Simulation summary

With PBEsol, we obtain for tetragonal Nb5W4Co intermetallic (#123) (biaxially strained by -3% in the (100) plane) (remark: not the ground state; doubtful) a theoretical bandgap of 0.00 eV.
Calculations on B19 WIr (Pmma) with r²SCAN yield a free-carrier plasma frequency of 6.7 eV, a vF,rms of 0.65 ×10⁶ m/s, a spin-summed density of states at the Fermi energy of 0.60 per eV per atom, an electron-phonon interaction constant λel-ph of 0.50, a transport e-ph coupling strength (λtr) of 0.49 and a phonon energy at which the cumulative transport electron-phonon coupling reaches half its total of 18 meV.
Calculations on WTe2 (P-6m2) with HSE06 yield a theoretical bandgap of 1.39 eV. In the lab, WTe2 (1T', 6-layer polytype) shows a band gap of 0.06 eV (quantum spin Hall monolayer on bilayer graphene/6H-SiC, ARPES).
With HSE06, we obtain for the chlorine–lithium complex (Cl_O–Li_Ga) in β-Ga2O3 (#12) (remark: shallow levels aren't counted) a lowest stable charge state q_min of -1 e.
With HSE06, we obtain for NaBaTaReO6 (P4/nmm) a theoretical Eg (direct) of 1.05 eV, a ρ of 8.14 g/cc and a decomposition energy ΔEd (compound minus competing phases) of 28 meV per atom.
With r²SCAN+rVV10 with HSE06 band edges, we obtain for Co(0001) [P63/mmc] on top of SiC(110) [F-43m] (remark: this method failed a lab check: a barrier's change between two metals on one substrate) a Schottky barrier height for electrons of 0.50 eV and a Schottky barrier height for holes of 1.72 eV. Experiment gives Co on SiC a Schottky barrier for electrons of 1.4 eV (300 K, n-type, highest reported value).
With r²SCAN, we obtain for orthorhombic barium zinc oxide (BaZnO2) (#62) a distance to the convex hull of 42 meV per atom, a cohesive energy of 4.52 eV per atom and a ρ of 5.97 g/cc.
With r²SCAN+U, we obtain for triclinic (VO)3(AsO4)2·2H2O (#2) a number of electrons in occupied 3d states per V atom of 2.9, a centre of gravity of the occupied V 3d states with respect to the top of the valence band of -3.52 eV, a number of electrons in occupied 1s states per H atom of 0.4, a centre of gravity of the occupied H 1s states with respect to the top of the valence band of -8.28 eV, a number of electrons in occupied 4s states per As atom of 0.5 and a centre of gravity of the occupied As 4s states with respect to the top of the valence band of -10.01 eV.
Calculations on the YSe3 bilayer with r²SCAN+rVV10 yield a kn of 62.4 GPa/nm, a shear stiffness of 14.5 GPa/nm and a vertical gap between the layers' outermost atomic centres of 3.533 Å.
Calculations on tetragonal NbFeRu2 intermetallic (#123) with r²SCAN yield a mean atomic volume of 14.6 Å^3/atom.
With r²SCAN+rVV10, we obtain for rhombohedral TlAgB2Cl8 (#148) a DOS effective mass md* of the conduction band of 1.1 m0, an effective density of states for electrons at T = 300 K of 2.8e+19 cm⁻³, an energy separation to the next conduction band of 0.70 eV, a hole effective mass mp* of 4.7 m0, a density of states effective mass of holes of 9.3 m0 and an effective valence band density of states (300 K) of 7.1e+20 cm⁻³.
With r²SCAN with HSE06 band edges, we obtain for an oxygen monovacancy (V_O) in cubic yttrium scandium oxide (YSc3O6) (#206) (optimal growth conditions for forming the defect) (remark: further charges may be stable) a defect formation energy at mid-gap of -1.37 eV.
With r²SCAN+rVV10, we obtain for monoclinic barium ruthenium chloride (BaRuCl6) (#15) a barium electric field gradient (Vzz) of -2.43 ×10²¹ V/m², an EFG asymmetry parameter η at the Ba site of 0.05, a size of the Ba NMR quadrupolar coupling CQ of 13.9 MHz, a highest NQR transition frequency for Ba of 6.94 MHz, a ruthenium electric field gradient (Vzz) of 16.8 ×10²¹ V/m² and an EFG asymmetry parameter η at the Ru site of 0.09.
With r²SCAN, we obtain for the (10-11) surface of Mg2Sc3CrS8 (R-3m) a surface formation energy of 0.90 J/m².
With PET-MAD-S 1.6 (machine-learned potential), we obtain for tetragonal MgBeSnPbAs4 (#82) a ΔHf of -0.23 eV per atom.
Calculations on kyanite-type Al2GeO5 (#2) with r²SCAN yield a B/G ratio of 1.54, a longitudinal wave speed cL of 8.60 km s⁻¹, a shear wave velocity of 5.07 km s⁻¹, a Debye sound velocity vD of 5.62 km s⁻¹, a characteristic Debye temperature Θ of 785 K and a κL,min of 2.3 W/m·K.
Calculations on GdCu2Ge2 (I4/mmm) with r²SCAN (remark: metallic, and in good metals electrons carry most of the heat) yield a B/G ratio of 1.78, a longitudinal wave speed cL of 4.76 km s⁻¹, a shear wave velocity of 2.70 km s⁻¹, a Debye sound velocity vD of 3.00 km s⁻¹, a characteristic Debye temperature Θ of 348 K and a κL,min of 0.86 W/m·K.
Calculations on orthorhombic manganese fluoride (Mn2F5) (#63) with r²SCAN+U yield a shear modulus of elasticity of 24 GPa and a Young's modulus E of 65 GPa.
With r²SCAN+D3(BJ), we obtain for rhombohedral barium lanthanum yttrium oxide (Ba3LaY3O9) (#146) (remark: doubtful) a mh* (harmonic average over directions) of 1.682 m0.
Calculations on the (121) face of orthorhombic calcium tin oxide (CaSnO3) (#74) (terminated by 2 O over O, from the bulk band edges) with HSE06 yield a surface electron affinity of 3.59 eV.
With r²SCAN+rVV10, we obtain for monoclinic C10H16BrCuN4Se2 (#15) a DOS effective mass md* of the conduction band of 7.4 m0, an effective density of states for electrons at T = 300 K of 5e+20 cm⁻³, an energy separation to the next conduction band of 0.00 eV, a hole effective mass mp* of 6.3 m0, a density of states effective mass of holes of 12 m0 and an effective valence band density of states (300 K) of 1.1e+21 cm⁻³.
Calculations on triclinic Sr4Pt9Al24 intermetallic (#2) with r²SCAN yield a DOS at the Fermi level (SOC included) of 0.30 per eV per atom.
With r²SCAN + spin-orbit coupling, we obtain for antifluorite K2PtCl6 (#225) an intrinsic Seebeck coefficient at 900 K with DOS scattering of -1005 uV/K.
With r²SCAN+rVV10, we obtain for monoclinic cesium rubidium telluride (CsRbTe5) (#8) an effective mass of electrons of 0.26 m0.
With r²SCAN, we obtain for orthorhombic MgZr5Rh6 intermetallic (#71) a number of electrons in occupied 4d states per Zr atom of 2.9, a centroid of the occupied Zr 4d PDOS (EF = 0) of -3.14 eV, a number of electrons in occupied 4d states per Rh atom of 8.4 and a centroid of the occupied Rh 4d PDOS (EF = 0) of -3.18 eV.
With r²SCAN+U+rVV10, we obtain for trigonal potassium manganese tin bromide (K3Mn2SnBr9) (#164) a DOS effective mass md* of the conduction band of 0.34 m0, an effective density of states for electrons at T = 300 K of 5e+18 cm⁻³, a gap to the next-higher conduction band in the same spin channel of 0.66 eV, a hole effective mass mp* of 1.3 m0, a density of states effective mass of holes of 2.1 m0 and an effective valence band density of states (300 K) of 7.7e+19 cm⁻³.
With r²SCAN with HSE06 band edges, we obtain for SiGe(110) covered by ZrIr2 (remark: this method failed its lab check) a Schottky barrier height for electrons of 0.56 eV and a Schottky barrier height for holes of 0.47 eV.
Calculations on PuRuAsH2 (Cmcm) with r²SCAN yield a DOS at the Fermi level (SOC included) of 0.55 per eV per atom.
Calculations on tetragonal CrRu4Al3 intermetallic (#139) with r²SCAN yield a ρ × λ (worst axis) of 22.5 ×10⁻¹⁶ Ω m².
With r²SCAN, we obtain for monoclinic Ni3Te4Se2 (#12) a plasma energy ħω_p of 3.72 eV, a r.m.s. Fermi speed of 4.62 ×10⁵ m/s, a λ × ρ0 of 17.4 ×10⁻¹⁶ Ω m², a lowest free-carrier plasma energy of 3.09 eV, a largest principal value of ωp of 4.19 eV and a resistivity × MFP along the best axis of 14.1 ×10⁻¹⁶ Ω m².
Calculations on interstitial sulfur (S_i) in rhombohedral zirconium sulfide (ZrS2) (#166) (optimal growth conditions for forming the defect) with r²SCAN+rVV10 with HSE06 band edges (remark: further charges may be stable) yield a defect formation energy at mid-gap of 1.27 eV.
With r²SCAN+rVV10, we obtain for monoclinic lanthanum iridium chloride (La6IrCl11) (#12) an effective mass of electrons of 6.10 m0.